Simulation summary

[r2SCAN+DMFT at 600 K with a fixed double counting] Co4Ni3Pd (P4/mmm), double counting: fixed, bands: r2scan, kelvin: 600: magnetic ions' share of the states at the poorer edge of the gap by DMFT, taken as 0 if there is no gap or a wide band sets it = 0.00 %
[r2SCAN] Ti-Co-Zn compound Ti3Co2Zn3 (No. 189): log moment slope with log volume = 5.03, hydrostatic bulk modulus = 134 GPa
[r2SCAN] lithium strontium hafnium fluoride (Li2SrHfF8) (No. 82): electron mass (in the ab plane) = 23 m_e
[HSE06] mercury cadmium fluoride (HgCd4F10) (No. 166): theoretical band gap = 4.08 eV